Calculated properties

Q: What does r2SCAN meta-GGA give for ordered Zr0.5Ti0.5As [#187]?
A: The ρλ figure of merit along the worst transport axis is 40.0 ×10⁻¹⁶ Ω m².

Task: estimate the r²SCAN+rVV10 result for ordered Ta0.75Nb0.25Te2 [#166].
Answer: magnetic moment 0.00 μB per atom